r²SCAN+rVV10 run on K3Ce2PaS6 [C2/m] finished: μ_0M_s = 0.14 T, spin polarisation P(EF) = 90 %